{"formula": "HgSb", "sg": "Pbca", "xc": "revTPSS", "cell volume V (Z = 8) [Å³]": 465.4, "volume per atom [Å³]": 29.08}
{"formula": "half-Heusler HfIrSb", "xc": "r²SCAN", "cell volume V [Å³]": 250.0, "number of atoms in the cell": 12, "volume per atom [Å³]": 20.83}